Simulation summary

formula; functional; remark; result; experiment
PbTiO₃(100) (P4mm) deposited on ZnAs₂(100) (P2₁/c); r²SCAN+rVV10 with HSE06 band edges; -; "valence-band offset (film minus the substrate) -2.01 eV; conduction-band offset (film minus the substrate) -0.03 eV"; -
InGaAs₂(112) (P4̄m2) [zincblende (110)] deposited on AlGaAs₂(112) (P4̄m2) [zincblende (110)], lattice match 2; r²SCAN+rVV10 with HSE06 band edges; not checked against measurements; "valence-band offset (film minus the substrate) 0.41 eV; conduction-band offset (film minus the substrate) -0.78 eV"; -
InSb(100) (F4̄3m) deposited on CdTe(100) (F4̄3m), lattice match 2; HSE06; -; valence-band offset (film minus the substrate) 0.48 eV; the interface of InSb with CdTe: valence band offset 0.87 eV (in size)
BeO(112̄0) (P6₃mc) deposited on BaTiF₆(112̄0) (R3̄m); r²SCAN+rVV10 with HSE06 band edges; -; "valence-band offset (film minus the substrate) 2.85 eV; conduction-band offset (film minus the substrate) 5.81 eV"; -
Im-3 IrP3(110) on F-43m InP(110); r²SCAN+rVV10 with HSE06 band edges; -; "valence-band offset (film minus the substrate) 1.39 eV; conduction-band offset (film minus the substrate) 0.706 eV"; -
CaIr₂P₂(101̄0) (P3₂21) deposited on HfO₂(101) (P4₂/nmc); r²SCAN+rVV10 with HSE06 band edges; -; "valence-band offset (film minus the substrate) 4.04 eV; conduction-band offset (film minus the substrate) -1.60 eV"; -
Ga₂AsP(100) (P4̄m2) [zincblende (110)] deposited on CuGaS₂(101) (I4̄2d); r²SCAN+rVV10 with HSE06 band edges; -; "valence-band offset (film minus the substrate) 0.42 eV; conduction-band offset (film minus the substrate) 0.00 eV"; -
La₂Hf₂O₇(110) (Fd3̄m) deposited on PbS(110) (Fm3̄m); r²SCAN+rVV10 with HSE06 band edges; -; valence-band offset (film minus the substrate) -2.09 eV; -
K₂PdCl₄(001) (P4/mmm) deposited on Al₂O₃(011̄2) (R3̄c); r²SCAN+rVV10 with HSE06 band edges; -; "valence-band offset (film minus the substrate) 0.284 eV; conduction-band offset (film minus the substrate) -4.86 eV"; -
FeP₂(101) (Pnnm) deposited on HfO₂(001) (P4₂/nmc); r²SCAN+rVV10 with HSE06 band edges; -; "valence-band offset (film minus the substrate) 3.56 eV; conduction-band offset (film minus the substrate) -1.13 eV"; -
CuCl(110) (F4̄3m) deposited on Ga₂AsP(100) (P4̄m2) [zincblende (110)]; r²SCAN+rVV10; this method missed its lab check; "valence-band offset (film minus the substrate) 0.38 eV; conduction-band offset (film minus the substrate) -0.12 eV"; -
Pr₂O₂S(0001) (P3̄m1) deposited on CaO(100) (Fm3̄m); r²SCAN+rVV10 with HSE06 band edges; 4f levels left out; "valence-band offset (film minus the substrate) 0.356 eV; conduction-band offset (film minus the substrate) -1.08 eV"; -
Er₂O₂Se(011̄1) (P3̄m1) deposited on BN(110) (F4̄3m); r²SCAN+rVV10 with HSE06 band edges; 4f levels left out; "valence-band offset (film minus the substrate) 1.52 eV; conduction-band offset (film minus the substrate) -1.29 eV"; -
P-4m2 Ga2AsP(001) [zincblende (100)] on I41/amd TiO2(112); r²SCAN+rVV10 with HSE06 band edges; -; "valence-band offset (film minus the substrate) 3.32 eV; conduction-band offset (film minus the substrate) 1.48 eV"; -
ZrO₂(001) (P4₂/nmc) deposited on Ga₂O₃(011̄2) (R3̄c); r²SCAN+rVV10 with HSE06 band edges; -; "valence-band offset (film minus the substrate) -0.509 eV; conduction-band offset (film minus the substrate) 0.549 eV"; "the interface of Ga2O3 with ZrO2: valence band offset 0.3 eV (ZrO2's edge is the higher, Ga2O3 is beta phase); the interface of ZrO2 with Ga2O3: conduction band offset 1.2 eV (ZrO2's edge is the higher, single crystal, ZrO2 by ALD, XPS Kraut method)"
DyCl₃(021) (Cmcm) deposited on CdTe(110) (F4̄3m); r²SCAN+rVV10 with HSE06 band edges; 4f levels left out; "valence-band offset (film minus the substrate) -2.64 eV; conduction-band offset (film minus the substrate) 0.855 eV"; -
KHoS₂(101̄4) (R3̄m) deposited on BaSnO₃(100) (Pm3̄m); r²SCAN+rVV10 with HSE06 band edges; 4f levels left out; "valence-band offset (film minus the substrate) 2.05 eV; conduction-band offset (film minus the substrate) 2.64 eV"; -
BaO(100) (Fm3̄m) deposited on BaTiO₃(100) (Amm2); r²SCAN+rVV10 with HSE06 band edges; -; "valence-band offset (film minus the substrate) 0.167 eV; conduction-band offset (film minus the substrate) -0.122 eV"; -
SmSF(001) (P4/nmm) deposited on PbTi₃O₇(001) (P2₁/m); r²SCAN+rVV10 with HSE06 band edges; 4f levels left out; "valence-band offset (film minus the substrate) 0.81 eV; conduction-band offset (film minus the substrate) -0.44 eV"; -
KF(100) (Fm3̄m) deposited on CaGeN₂(001) (I4̄2d); r²SCAN+rVV10 with HSE06 band edges; -; "valence-band offset (film minus the substrate) -4.40 eV; conduction-band offset (film minus the substrate) -0.00750 eV"; -
NiBr₂(0001) (R3̄m) deposited on PbS(111) (Fm3̄m); r²SCAN+rVV10 with HSE06 band edges; -; valence-band offset (film minus the substrate) -2.33 eV; -
I-42d AgGaSe2(110) on I-42d CdSiAs2(110), fit 3; HSE06; this method missed its lab check; "valence-band offset (film minus the substrate) -0.50 eV; conduction-band offset (film minus the substrate) -0.57 eV"; -
Pnnm OsP2(101) on I-42d CuGaSe2(101); r²SCAN+rVV10 with HSE06 band edges; -; "valence-band offset (film minus the substrate) 0.186 eV; conduction-band offset (film minus the substrate) 0.199 eV"; -
F-43m AlSb(110) on I-42d AgInSe2(110), fit 4; r²SCAN+rVV10 with HSE06 band edges; this method missed its lab check; "valence-band offset (film minus the substrate) 0.81 eV; conduction-band offset (film minus the substrate) 1.48 eV"; -
Ba₃P₄(110) (Fdd2) deposited on MgO(100) (Fm3̄m); r²SCAN+rVV10 with HSE06 band edges; -; "valence-band offset (film minus the substrate) 3.01 eV; conduction-band offset (film minus the substrate) -2.62 eV"; -
P63/mmc WSe2(0001) on P3121 Te(10-10); r²SCAN+rVV10 with HSE06 band edges; -; "valence-band offset (film minus the substrate) -0.563 eV; conduction-band offset (film minus the substrate) 0.440 eV"; -
Pbca HfO2(001) on Ia-3 Lu2O3(100); r²SCAN+rVV10 with HSE06 band edges; -; "valence-band offset (film minus the substrate) -0.97 eV; conduction-band offset (film minus the substrate) -0.68 eV"; -
I-42d ZnGeAs2(100) on I-42d MgSiAs2(100), fit 3; r²SCAN+rVV10 with dielectric-dependent hybrid r²SCAN band edges; not checked against measurements; "valence-band offset (film minus the substrate) 0.77 eV; conduction-band offset (film minus the substrate) -0.22 eV"; -
Pnma MoO3(100) on P-4m2 AlInP2(100) [zincblende (110)]; r²SCAN+rVV10 with HSE06 band edges; -; "valence-band offset (film minus the substrate) -2.63 eV; conduction-band offset (film minus the substrate) -1.61 eV"; -
Zr₃GeO₈(001) (I4̄2m) deposited on TaON(100) (P2₁/c); r²SCAN+rVV10 with HSE06 band edges; -; "valence-band offset (film minus the substrate) -1.66 eV; conduction-band offset (film minus the substrate) 0.98 eV"; -
GeS(001) (Pnma) deposited on TeO₃(011̄2) (R3̄c); r²SCAN+rVV10 with HSE06 band edges; -; "valence-band offset (film minus the substrate) 1.87 eV; conduction-band offset (film minus the substrate) 0.41 eV"; -
BaB₂O₄(112̄0) (R3c) deposited on SrZn₂As₂(0001) (P3̄m1); r²SCAN+rVV10 with HSE06 band edges; -; "valence-band offset (film minus the substrate) -3.53 eV; conduction-band offset (film minus the substrate) 2.11 eV"; -